According to r²SCAN, for the best-conducting or the mean polarisation, Be<sub>12</sub>SiB<sub>6</sub> (space group P1) has a first plasmon energy E<sub>p</sub> (best-conducting or mean polarisation) of 2.22 eV. According to r²SCAN, for the best-conducting or the mean polarisation, Zr<sub>3</sub>TaN<sub>2</sub> (space group Cmcm) (remark: above a zero of ε1 at 1.64 eV that is too damped to count) has a first plasmon energy E<sub>p</sub> (best-conducting or mean polarisation) of 17.86 eV.